First-principles data

Crystal	Space group	Method	Remark	M_tot [μB per formula unit]
Hf7Ru(P2O7)8	P1	DFT (r2SCAN)	the magnetic order is undecided	2.00
RuCo intermetallic	P3m1, No. 156	r2SCAN+rVV10	another spin order may be lower	1.59
tungsten rhenium carbide (W3ReC4)	Fmm2, No. 42	DFT (r2SCAN)	-	0.00
vanadium platinum nickel silicide (V2PtNiSi2)	R3m, No. 160	SCAN	another spin order may be lower	2.00
MoP4O12	P-1, No. 2	r2SCAN+U	-	0.00
gadolinium telluride (Gd4Te7)	P-4m2, No. 115	DFT (r2SCAN)	the magnetic order is undecided	28.06
bismuth zinc oxide (Bi2ZnO6)	P4_2/mnm, No. 136	DFT (r2SCAN)	-	0.00
niobium molybdenum selenide (NbMoSe4)	Cm, No. 8	optB86b-vdW	-	0.00
cesium gold oxide (CsAuO2)	Cmcm, No. 63	r2SCANh	-	0.00
YBiTe4	P4/nmm	r2SCAN+rVV10	-	0.00
Bi4Sb3Te	Pm	r2SCAN+rVV10	-	0.00
rubidium titanium telluride (RbTiTe2)	R-3m, No. 166	r2SCAN+rVV10	the magnetic order is undecided	1.0
strontium zinc bromide (Sr2Zn2Br)	P6_3/mmc, No. 194	DFT-PBEsol	-	0.00
manganese cadmium oxide (Mn4CdO8)	R-3m, No. 166	DFT (r2SCAN)	another spin order may be lower	14.00
magnesium zinc arsenide (MgZn2As2)	P-3m1, No. 164	hybrid DFT (HSE06)	-	0.00
titanium thallium carbide (Ti4Tl2C3)	P-3m1, No. 164	DFT (r2SCAN)	-	0.00
magnesium zinc beryllium telluride (MgZn2Be2Te5)	C2, No. 5	r2SCAN+rVV10	-	0.00
magnesium iron nickel antimonide (MgFe2Ni3Sb3)	P3m1, No. 156	DFT (r2SCAN)	-	0.00
ZrTi5Co6 intermetallic	Cmmm, No. 65	DFT (r2SCAN)	-	5.46
VGaSb	P3112	DFT-PBEsol	-	0.31
Fe8Li3ZnGe4	I4/mmm	DFT (LDA)	another spin order may be lower	13.78
indium manganese vanadium fluoride (InMnVF6)	P312, No. 149	optB86b-vdW	another spin order may be lower	7.00
CuGaSiSe4	I-4, No. 82	r2SCAN+rVV10	-	0.00
NaCl-type BaPo	-	DFT (r2SCAN)	-	0.00